Calculated properties

Task: estimate the HSE12s result for TiCu3 (Pm-3m) (remark: doubtful).
Answer: cell volume (4 atoms) 56.18 Å³ and volume per atom 14.04 Å³

Task: estimate the WC result for ordered In0.4Al0.6P0.2As0.8 (Imm2, no. 44).
Answer: cell volume 494.8 Å³ and number of atoms in the cell 20